First-principles data

## Sr2AgZn3Si4 (P-4m2, #115)
r2SCAN results
E_above_hull: 70 meV/atom
energy of cohesion: 3.24 eV per atom
Fermi-level density of states: 0.32 per eV per atom
γ_bare: 7.7 mJ/(mol K²)
density ρ: 5.08 g/cc

## SrCaBi2 (P4/mmm)
r2SCAN+rVV10 results
E_above_hull: 99 meV/atom
energy of cohesion: 3.20 eV per atom
Fermi-level density of states: 0.34 per eV per atom
γ_bare: 3.20 mJ/(mol K²)
density ρ: 7.03 g/cc
DFT+SOC formation energy: -0.894 eV per atom

## Cr4Ni5Rh4 (I4/m, #87)
r2SCAN results
E_above_hull: 72 meV/atom
energy of cohesion: 4.56 eV per atom
Fermi-level density of states: 1.04 per eV per atom
γ_bare: 31.9 mJ/(mol K²)
density ρ: 9.44 g/cc

## LiPuZrSe4 (Imma, #74)
r2SCAN+rVV10 results
E_above_hull: 47 meV/atom
energy of cohesion: 4.80 eV per atom
Fermi-level density of states: 0.03 per eV per atom
γ_bare: 0.49 mJ/(mol K²)
density ρ: 5.83 g/cc
DFT+SOC formation energy: -1.633 eV per atom

## CePuMg2Hg4 (R-3m, #166)
r2SCAN results
E_above_hull: 0.0 meV/atom
energy of cohesion: 2.00 eV per atom
Fermi-level density of states: 0.67 per eV per atom
γ_bare: 12.56 mJ/(mol K²)
density ρ: 10.61 g/cc
DFT+SOC formation energy: -0.480 eV per atom

## La8CoNiRu2 (P2/m)
r2SCAN results
E_above_hull: 60 meV/atom
energy of cohesion: 4.63 eV per atom
Fermi-level density of states: 0.71 per eV per atom
γ_bare: 20.0 mJ/(mol K²)
density ρ: 6.28 g/cc

## Zr4W3 (P6/mmm, #191)
r2SCAN results
E_above_hull: 114 meV/atom
energy of cohesion: 6.64 eV per atom
Fermi-level density of states: 0.85 per eV per atom
γ_bare: 13.93 mJ/(mol K²)
density ρ: 11.04 g/cc
DFT+SOC formation energy: 0.036 eV per atom

## HfZrCoRh (F-43m, #216)
r2SCAN results
E_above_hull: 70 meV/atom
energy of cohesion: 6.13 eV per atom
Fermi-level density of states: 0.66 per eV per atom
γ_bare: 6.24 mJ/(mol K²)
density ρ: 10.56 g/cc
DFT+SOC formation energy: -0.582 eV per atom

## Mg5Ga4 (C2/m)
r2SCAN results
E_above_hull: 35 meV/atom
energy of cohesion: 2.34 eV per atom
Fermi-level density of states: 0.38 per eV per atom
γ_bare: 8.10 mJ/(mol K²)
density ρ: 3.69 g/cc

## SnNbS2 (P-6m2, #187)
r2SCAN results
E_above_hull: 106 meV/atom
energy of cohesion: 4.78 eV per atom
Fermi-level density of states: 0.25 per eV per atom
γ_bare: 2.40 mJ/(mol K²)
density ρ: 5.64 g/cc
DFT+SOC formation energy: -0.876 eV per atom
measured: SnNbS2 (P63/mmc): density = 5.51 g/cm³ (X-ray density, X-ray powder diffraction)

## Sr2Ag6Ga3 (R-3c, #167)
r2SCAN results
E_above_hull: 15 meV/atom
energy of cohesion: 2.95 eV per atom
Fermi-level density of states: 0.27 per eV per atom
γ_bare: 6.9 mJ/(mol K²)
density ρ: 7.40 g/cc

## TiCoRhSi (F-43m, #216)
r2SCAN results
E_above_hull: 40 meV/atom
energy of cohesion: 5.67 eV per atom
Fermi-level density of states: 0.11 per eV per atom
γ_bare: 1.08 mJ/(mol K²)
density ρ: 7.67 g/cc

## Sr2NiPt3Ga4 (P-4m2)
r2SCAN results
E_above_hull: 12 meV/atom
energy of cohesion: 4.48 eV per atom
Fermi-level density of states: 0.51 per eV per atom
γ_bare: 12.0 mJ/(mol K²)
density ρ: 9.44 g/cc
DFT+SOC formation energy: -0.795 eV per atom

## YMg2Bi2 (P-3m1, #164)
r2SCAN+rVV10 results
E_above_hull: 99 meV/atom
energy of cohesion: 3.13 eV per atom
Fermi-level density of states: 0.44 per eV per atom
γ_bare: 5.15 mJ/(mol K²)
density ρ: 6.45 g/cc
DFT+SOC formation energy: -0.481 eV per atom

## Rb2VI5Br (Fmm2)
r2SCAN+U+rVV10 results
E_above_hull: 68 meV/atom
Fermi-level density of states: 0.40 per eV per atom
γ_bare: 8.46 mJ/(mol K²)
density ρ: 4.60 g/cc
DFT+SOC formation energy: -1.046 eV per atom

## SrGaSn2 (C2/c)
r2SCAN results
E_above_hull: 80 meV/atom
energy of cohesion: 3.20 eV per atom
Fermi-level density of states: 0.44 per eV per atom
γ_bare: 4.16 mJ/(mol K²)
density ρ: 5.86 g/cc
DFT+SOC formation energy: -0.411 eV per atom

## LiYbAs (Pnma, #62)
r2SCAN results
E_above_hull: 9 meV/atom
energy of cohesion: 3.36 eV per atom
Fermi-level density of states: 0.19 per eV per atom
γ_bare: 1.35 mJ/(mol K²)
density ρ: 7.10 g/cc
DFT+SOC formation energy: -1.183 eV per atom

## SrCoIn4 (Cmcm, #63)
r2SCAN results
E_above_hull: 91 meV/atom
energy of cohesion: 2.93 eV per atom
Fermi-level density of states: 0.45 per eV per atom
γ_bare: 6.30 mJ/(mol K²)
density ρ: 6.98 g/cc

## Ba8PdPtAg2 (P2/m)
r2SCAN results
E_above_hull: 30 meV/atom
energy of cohesion: 3.02 eV per atom
Fermi-level density of states: 0.62 per eV per atom
γ_bare: 17.6 mJ/(mol K²)
density ρ: 4.66 g/cc
DFT+SOC formation energy: -0.357 eV per atom

## In3SnBi (P21/m)
r2SCAN+rVV10 results
E_above_hull: 15 meV/atom
energy of cohesion: 2.79 eV per atom
Fermi-level density of states: 0.39 per eV per atom
γ_bare: 4.55 mJ/(mol K²)
density ρ: 8.09 g/cc
DFT+SOC formation energy: -0.002 eV per atom

## Y3IrSi2 (Pnma)
r2SCAN results
E_above_hull: 35 meV/atom
energy of cohesion: 5.73 eV per atom
Fermi-level density of states: 0.49 per eV per atom
γ_bare: 6.96 mJ/(mol K²)
density ρ: 6.27 g/cc
DFT+SOC formation energy: -0.926 eV per atom

## LaMg6In6 (Immm, #71)
r2SCAN results
E_above_hull: 16 meV/atom
energy of cohesion: 2.46 eV per atom
Fermi-level density of states: 0.32 per eV per atom
γ_bare: 9.9 mJ/(mol K²)
density ρ: 5.16 g/cc

## HfNbMo (Imma, #74)
r2SCAN results
E_above_hull: 5 meV/atom
energy of cohesion: 6.23 eV per atom
Fermi-level density of states: 0.92 per eV per atom
γ_bare: 6.54 mJ/(mol K²)
density ρ: 10.81 g/cc
DFT+SOC formation energy: -0.094 eV per atom

## Ti3VRh2 (Cmmm, #65)
r2SCAN results
E_above_hull: 2 meV/atom
energy of cohesion: 5.56 eV per atom
Fermi-level density of states: 0.50 per eV per atom
γ_bare: 7.08 mJ/(mol K²)
density ρ: 7.54 g/cc